Simulation summary

trigonal TiPt2S2Se4 in P3m1 by DFT-LDA => volume of the conventional unit cell 172.1 Å³, number of formula units Z 1
triclinic SrW5Ge3 in P-1 by r²SCAN => volume of the conventional unit cell (72 atoms) 1398 Å³
TiW in Pm-3m by DFT-LDA => volume of the conventional unit cell (2 atoms) 30.15 Å³
monoclinic AlSi29C29N in Cm by r²SCAN => volume of the conventional unit cell (120 atoms) 1240 Å³
Ba2Pt3Ga in Pmm2 by HISS => volume of the conventional unit cell 156.9 Å³, number of formula units Z 1, volume per atom 26.15 Å³
TiPd5Zn in P4/mmm by HSE => volume of the conventional unit cell 108.7 Å³, number of atoms in the cell 7
monoclinic Pd2Co3NiO6 in C2/m by GGA-PBE => volume of the conventional unit cell 246.4 Å³, number of atoms in the cell 24
orthorhombic Zr3FeB4 in Pmmm by r²SCAN => volume of the conventional unit cell 95.60 Å³, number of atoms in the cell 8
orthorhombic ZrTi2Nb2N5 in Imm2 by PET-OMat-S (machine-learned potential) => volume of the conventional unit cell 214.5 Å³, number of formula units Z 2
LaAg in Pm-3m by GGA-PBE => volume of the conventional unit cell (Z = 1) 56.18 Å³
orthorhombic ordered Cd0.75Hg0.25S in Amm2 by HSE12 => volume of the conventional unit cell 408.7 Å³, number of atoms in the cell 16
orthorhombic Mg15Hf48FeN16 in Fmm2 by GGA-PBEsol => volume of the conventional unit cell 5520 Å³, number of formula units Z 4, volume per atom 17.25 Å³
trigonal GaAl3AsP3 in P3m1 by optB88-vdW => volume of the conventional unit cell (8 atoms) 171.5 Å³
hexagonal IrB in P63/mmc by SOGGA => volume of the conventional unit cell (Z = 2) 41.01 Å³, volume per atom 10.25 Å³
cubic PbTiO3 by PET-OMAD-S (machine-learned potential) => volume of the conventional unit cell (Z = 1) 60.23 Å³, volume per atom 12.05 Å³
rhombohedral Cs4ZnSb2 in R-3m by HSE => volume of the conventional unit cell (hexagonal axes, 21 atoms) 1136 Å³, volume per atom 54.11 Å³